Computed values

When MgNa₂Br₂Cl₂ [No. 139] is calculated with PET-MAD-S 1.6 (machine-learned potential), the cell volume V is 365.4 Å³ and the number of atoms in the cell is 14. When CrZrHfN₃ [No. 5] is calculated with PET-OMat-S (machine-learned potential), the cell volume V (12 atoms) is 132.9 Å³. When AlW₆Si [No. 200] is calculated with LDA, the cell volume V is 117.8 Å³, the number of formula units Z is 1 and the volume per atom is 14.73 Å³. We ran HSE06 on GaZnTiTa [No. 119] and found that its cell volume V is 125.6 Å³ and its number of atoms in the cell is 8. When CaPb3Se4 [Cmmm] is calculated with r²SCAN+rVV10, the cell volume V (16 atoms) is 452.8 Å³ and the volume per atom is 28.30 Å³. When PtIrGeSi [No. 26] is calculated with PET-OMAD-S (machine-learned potential), the cell volume V (Z = 2) is 120.8 Å³. We ran PBEsol on ScGdO₃ [No. 156] and found that its cell volume V (Z = 1) is 62.21 Å³ and its volume per atom is 12.44 Å³. We ran HSE06 on Bi₂InZr₂Hf₄ [No. 38] and found that its cell volume V (Z = 2) is 415.0 Å³. When Ti₄N₃ [No. 214] is calculated with r²SCAN, the cell volume V (56 atoms) is 603.7 Å³. When rock-salt LuSe is calculated with r²SCAN, the cell volume V is 176.2 Å³ and the number of formula units Z is 4. When Sn₇In₅ [No. 107] is calculated with vdW-DF, the cell volume V is 835.0 Å³ and the number of formula units Z is 2. We ran MACE-MPA-0 (machine-learned potential) on IrBa₂O₆ [No. 225] and found that its cell volume V is 584.7 Å³, its number of formula units Z is 4 and its volume per atom is 16.24 Å³. We ran PBEsol on Ta₆V₂HfC₆ [No. 71] and found that its cell volume V (30 atoms) is 371.0 Å³ and its volume per atom is 12.37 Å³. When In₄Pt₆CaSr [No. 191] is calculated with PBEsol, the cell volume V is 242.9 Å³, the number of atoms in the cell is 12 and the volume per atom is 20.24 Å³. We ran r²SCAN+rVV10 on VBeK₂Se₄ [No. 70] and found that its cell volume V (Z = 8) is 1717 Å³. When RhPtAs [F-43m] is calculated with AM05, the cell volume V (Z = 4) is 189.7 Å³ and the volume per atom is 15.81 Å³.